Task: estimate the r2SCAN+rVV10 result for fluorite-structured CaF2(111) with a Pt3Sn(111) overlayer (remark: this method failed a lab check: a work of adhesion's change between two substrates).
Answer: reversible work per unit area to separate the interface into two free surfaces 0.43 J m-2, work of adhesion (limited to the metal's work of cohesion) 0.43 J m-2 and Young's contact angle 138 degrees

Task: estimate the r2SCAN+rVV10 result for CrB(021) (Cmcm) deposited on Bi2Te2S(0001) (R-3m), coincidence cell 2 (remark: this method failed a lab check: work of separation).
Answer: work per unit area to separate the interface into two free surfaces 2.14 J m-2